Crystal, Symmetry, Functional, Plasma energy ħω_p [eV], "vF,rms [×10⁵ m/s]", Product of electrical resistivity ρ and carrier mean free path λ [×10⁻¹⁶ Ω m²]
HfCoPdZn, No. 216, r²SCAN, 3.89, 5.09, 17.2